First-principles data

crystal, symmetry, system, theory, remark, result
SrS3, P-421m, self-trapped hole, r2SCAN meta-GGA, -, stabilisation energy of the self-trapped state 0.19 eV; height of the level above the top of the valence band 0.65 eV; lattice deformation energy 0.46 eV
Zn2AlO2N, Cmc21, small electron polaron, r2SCAN meta-GGA, no self-trapped carrier was found, stabilisation energy of the self-trapped state 0.00 eV